## LuPtGe (Pnma)
r²SCAN results
E_f: -1.2 eV per atom

## Ca2Be3O5 (P-421m)
r²SCAN results
E_f: -2.9 eV per atom

## NaLaMg7As6 (P312, no. 149)
r²SCAN results
E_f: -0.9 eV per atom

## ZnV2O6 (C2/m, no. 12), no spin
r2SCAN+U results
E_f: -2.2 eV per atom